First-principles data

## V2Mn3Al [P-3m1, #164]
DFT-r2SCAN results
redness a* less yellowness b*: -2.3